Calculated properties

Bi4Ti3O12 (#148) was studied in DFT-r2SCAN, where its bulk modulus equals 154 GPa.

Y3Cu4Ge4 (#71) (ε = +3% along [001], all other strain components zero) was studied in DFT-r2SCAN, where its energy relative to the unstrained cell equals 9.774 meV/atom and its uniaxial stress, positive in tension equals 5.689 GPa.

Within r2SCAN+rVV10, CdSnSb2 (P21/c) is found to have a net magnetic moment of 0.0 μB/atom.

Within DFT-HSE06, a C interstitial paired with a Cl-for-C substitution in 4H-SiC (remark: Cl_C–C_i(0) has rearranged away from the named sites; Cl_C–C_i(-1) has rearranged away from the named sites) is found to have a transition level above valence band (0/-1) of 2.91 eV and a transition level below conduction band (0/-1) of 0.23 eV.

FeRhNi2 (#123) was studied in WC, where its computed band gap equals 0.0 eV.

Li4GdOsO6 (#5) was studied in DFT-r2SCAN, where its electron density of states mass equals 8.9 m_e, its effective density of conduction states at 300 K equals 6.7e+20 per cm³, its distance to the next conduction band of its spin equals 0.12 eV, its hole mass equals 18 m_e, its hole density of states mass equals 25 m_e and its effective density of valence states at 300 K equals 3.1e+21 per cm³.

Co2NiAl (#225) was studied in PBEsol+DMFT, where its largest lasting moment of a d shell in the paramagnet equals 0.552 μB, its largest instantaneous moment of a d shell equals 1.465 μB and its mass enhancement of the quasiparticles equals 1.979.

Sr2Ag6Sn (#164) was studied in DFT-r2SCAN, where its field gradient Vzz (Sn) equals 9.50 ×10²¹ V/m² and its field gradient's asymmetry (Sn) equals 0.00.